Calculated properties

Q: What does r2SCAN+U give for delafossite CuFeO2 in R-3m?
A: The Cu root mean square displacement (1D RMSD) at 298 K is 0.111 Å, the Fe root mean square displacement (1D RMSD) at 298 K is 0.074 Å and the O root mean square displacement (1D RMSD) at 298 K is 0.075 Å.

Q: What does r²SCAN give for G-La2Si2O7 in P21/c?
A: The La root mean square displacement (1D RMSD) at 298 K is 0.077 Å, the Si root mean square displacement (1D RMSD) at 298 K is 0.073 Å and the O root mean square displacement (1D RMSD) at 298 K is 0.102 Å.

Q: What does r2SCAN+rVV10 give for Rb2Mn3S4 in Ibam, No. 72?
A: The Rb root mean square displacement (1D RMSD) at 298 K is 0.139 Å, the Mn root mean square displacement (1D RMSD) at 298 K is 0.110 Å and the S root mean square displacement (1D RMSD) at 298 K is 0.113 Å.

Task: estimate the r2SCAN+rVV10 result for Al2Se2S in I41md, No. 109.
Answer: Al root mean square displacement (1D RMSD) at 298 K 0.116 Å, Se root mean square displacement (1D RMSD) at 298 K 0.115 Å and S root mean square displacement (1D RMSD) at 298 K 0.165 Å

Task: estimate the r2SCAN+rVV10 result for C2H7GdO8S in P-1, No. 2.
Answer: Gd root mean square displacement (1D RMSD) at 298 K 0.081 Å, H root mean square displacement (1D RMSD) at 298 K 0.224 Å, C root mean square displacement (1D RMSD) at 298 K 0.110 Å, O root mean square displacement (1D RMSD) at 298 K 0.115 Å and S root mean square displacement (1D RMSD) at 298 K 0.087 Å

Q: What does r2SCAN+rVV10 give for γ-SeO2?
A: The Se root mean square displacement (1D RMSD) at 298 K is 0.108 Å and the O root mean square displacement (1D RMSD) at 298 K is 0.134 Å.

Q: What does r2SCAN+rVV10 give for OsO3F2 in P21/c, No. 14?
A: The Os root mean square displacement (1D RMSD) at 298 K is 0.105 Å, the O root mean square displacement (1D RMSD) at 298 K is 0.136 Å and the F root mean square displacement (1D RMSD) at 298 K is 0.131 Å.

Task: estimate the r²SCAN result for ordered CaSe0.25S0.75 in P2/c, No. 13.
Answer: Ca root mean square displacement (1D RMSD) at 298 K 0.091 Å, Se root mean square displacement (1D RMSD) at 298 K 0.085 Å and S root mean square displacement (1D RMSD) at 298 K 0.088 Å